First-principles data

Task: estimate the PET-OMAD-S (machine-learned potential) result for V4ZnC2P [P-6m2].
Answer: VRH shear modulus G 103.7 GPa, polycrystalline Young's modulus (Hill) 260.5 GPa, elastic stiffness coefficient c$_{11}$ 300.1 GPa, elastic stiffness coefficient c$_{12}$ 88.31 GPa, elastic stiffness coefficient c$_{13}$ 138.0 GPa and elastic stiffness coefficient c$_{33}$ 271.9 GPa

Task: estimate the LDA result for Pd$_2$PtAu [P4/mmm].
Answer: frequency of the lowest Γ-point optical mode (negative values denote imaginary frequencies) 83.52 1/cm

Q: What does r2SCAN+rVV10 with HSE06 band edges give for Y$_\text{Cd}$ in rubidium cadmium chloride [Pnma]?
A: The (1+/0) thermodynamic transition level above the valence band edge is 4.00 eV and the (1+/0) thermodynamic transition level below the conduction band edge is 1.12 eV.

Task: estimate the r²SCAN result for Sc4RhCu2Al [R-3m].
Answer: width of the hyperbolic region 0.00 eV and ⟨ε$_2$^inter⟩ (800–2500 nm) 34

Task: estimate the HSE result for Ca$_4$AlCo$_3$O$_{10}$ [Cm] (remark: doubtful: it includes the strain energy of another functional's geometry).
Answer: energy of mixing ΔE$_{mix}$ (reference states: Ca$_2$Al$_2$O$_5$ and Ca$_2$Co$_2$O$_5$, both in space group Ima2) 7.932 meV/atom

Task: estimate the r²SCAN result for MgHg$_3$Te$_4$ [R3m].
Answer: ΔE$_f$ -0.40 eV atom⁻¹

Task: estimate the HSE result for the (100) facet of Na$_3$VOS$_3$ [Cmc2$_1$] (top layer Na, then S, from the bulk band edges).
Answer: surface electron affinity (EA) 3.09 eV

Task: estimate the r2SCAN with HSE06 band edges result for S on Hg's site in Mg3HgS4 [Pmn21].
Answer: ZPL energy for hole capture by the -1 charge state 2.09 eV, relaxation energy E$_{rel}$ (hole capture, initial charge -1) 1.01 eV, mean phonon energy E$_{ph}$ for capture of a hole by the -1 charge state 20 meV, Huang–Rhys factor S (lower bound, hole capture, q = -1) 51.8, classical hole capture barrier (q = -1) 0.29 eV and peak emission energy E$_{em}$ for hole capture at charge -1 (if radiative) 1.08 eV

Q: What does r²SCAN give for CsK$_2$Ho(PO$_4$)$_2$ [P$\bar{3}$m1]?
A: The modulus of the potassium nuclear quadrupole coupling e²Qq/h is 0.142 MHz, the K NQR frequency ν$_{NQR}$ (highest line) is 0.071 MHz, the electric field gradient V$_{zz}$ at P is -2.62 ×10²¹ V/m² and the η of the EFG at P is 0.00.

Q: What does r²SCAN give for SrTc$_2$O$_8$ [R$\bar{3}$] (remark: without LO-TO splitting)?
A: The ω$_{max}$(Γ) is 963 1/cm.

Task: estimate the r²SCAN result for SrYbF$_5$ [C2/c].
Answer: effective mass of holes in a direction inclined at 4° to [10$\bar{1}$] 46 m₀

Task: estimate the HSE06 + spin-orbit coupling result for valence-band holes in IrAsS [Pca2$_1$].
Answer: S at carrier concentration 1e+18 cm⁻³ and T = 600 K 730 μV/K, S at carrier concentration 1e+19 cm⁻³ and T = 600 K 531 μV/K, S at carrier concentration 1e+20 cm⁻³ and T = 600 K 335 μV/K and S at carrier concentration 1e+21 cm⁻³ and T = 600 K 152 μV/K

Q: What does r2SCAN+rVV10 with HSE06 band edges give for F$_\text{Se}$ in 3R-tungsten diselenide (site 3a at 0 0 0.25)?
A: The ZPL energy for hole capture by the 0 charge state is 0.84 eV, the relaxation energy E$_{rel}$ (hole capture, initial charge 0) is 0.43 eV, the mean phonon energy E$_{ph}$ for capture of a hole by the 0 charge state is 20 meV, the Huang–Rhys factor S (lower bound, hole capture, q = 0) is 21.9, the classical hole capture barrier (q = 0) is 0.10 eV and the peak emission energy E$_{em}$ for hole capture at charge 0 (if radiative) is 0.41 eV.

Task: estimate the r²SCAN result for Ti$_3$Ga [Pmmn].
Answer: number of electrons in occupied 3d states per Ti atom 2.9, normalized first moment of the occupied Ti 3d projected density of states about E$_F$ -1.30 eV, number of electrons in occupied 4s states per Ga atom 1.2, normalized first moment of the occupied Ga 4s projected density of states about E$_F$ -6.92 eV, number of electrons in occupied 4p states per Ga atom 2.8 and normalized first moment of the occupied Ga 4p projected density of states about E$_F$ -2.54 eV

Task: estimate the r²SCAN result for CsTcBr6 [R-3m].
Answer: volume 35.3 A^3/atom

Task: estimate the r2SCAN+rVV10 with HSE06 band edges result for v$_\text{B}$ in RbBSe$_3$ [P2$_1$/c] (in the growth that favours it most) (remark: further charges may be stable).
Answer: defect formation energy with E$_F$ halfway between the VBM and CBM 0.98 eV

Task: estimate the r2SCAN+rVV10 result for SbTeSe$_3$ [P2$_1$/m] (remark: has imaginary modes).
Answer: min. phonon freq. (imag. as negative) -41 1/cm and phonon cutoff frequency 266 1/cm

Task: estimate the r²SCAN result for the (10$\bar{1}$0) facet of Nb$_3$VSe$_6$ [P6$_3$22] (top layer half a plane of Nb$_2$Se$_4$, then Nb$_2$VSe$_4$).
Answer: Nb surface-atom displacement along the outward normal, referenced to the slab center -0.54 Å

Task: estimate the r²SCAN result for Ba$_5$(O$_2$)(PO$_4$)$_3$ [P6$_3$/m].
Answer: electron effective mass m$_n$* (density of states) 11 m₀, effective DOS N$_c$ (T = 300 K) 8.8e+20 cm⁻³, CB1–CB2 separation within the CBM spin channel 4.14 eV, m$_h$ 38 m₀, hole DOS effective mass 12 m₀ and effective valence band density of states (300 K) 1e+21 cm⁻³

Task: estimate the r²SCAN result for the (001) facet of Pd$_5$B$_2$ [C2/c] (top layer B (out of PdB), then Pd (out of PdB) and Pd).
Answer: E$_{vac}$ − E$_F$ 4.40 eV

Q: What does r²SCAN give for CoAgRu [P2/m]?
A: The unit cell dimension a is 4.882 Å, the unit-cell parameter b is 2.674 Å, the lattice constant c is 6.546 Å, the D$_{calc}$ is 10.42 g cm⁻³, the average nearest-neighbor distance is 2.601 Å and the mean interatomic distance between ruthenium and its 11 nearest neighbouring atoms is 2.723 Å.

Task: estimate the r²SCAN result for TiTaMn$_2$Ge$_2$ [P$\bar{6}$2m].
Answer: ΔE$_f$ -0.46 eV atom⁻¹

Task: estimate the DD-r2SCANH result for Sr2SeI2 [P-3m1] (on the lattice of Sr2TeI2) (remark: doubtful: the result may have an error that comes from the set-up or the analysis).
Answer: median energy of optical excitations 8.461 eV

Q: What does HSE06 + spin-orbit coupling give for a ZnSeTe (Te content 37.5%)/MgSSe (Se content 75%) heterostructure on InP(001)?
A: The electron barrier from ZnSe$_{0.625}$Te$_{0.375}$ into MgS$_{0.25}$Se$_{0.75}$ is 0.289 eV, the hole barrier from ZnSe$_{0.625}$Te$_{0.375}$ into MgS$_{0.25}$Se$_{0.75}$ is 1.50 eV, the calculated E$_g$(ZnSe$_{0.625}$Te$_{0.375}$) is 1.84 eV and the calculated E$_g$(MgS$_{0.25}$Se$_{0.75}$) is 3.62 eV.